First-principles data

compound, space group, functional, result
CNb₃P₂, "P-3m1, trigonal", MACE-MPA-0 (machine-learned potential), cell volume 173.5 Å³; number of formula units Z 2; volume per atom 14.46 Å³
HfMoCr4, F-43m, r2SCAN meta-GGA, cell volume V 329.8 Å³; number of formula units Z 4
NiSr₄, "Cmcm, orthorhombic", r2SCAN+rVV10, cell volume (Z = 4) 869.6 Å³
FeO₅Sr₄, "P2₁/m, monoclinic", r2SCAN+U, conventional cell volume (Z = 2) 328.0 Å³; volume per atom 16.40 Å³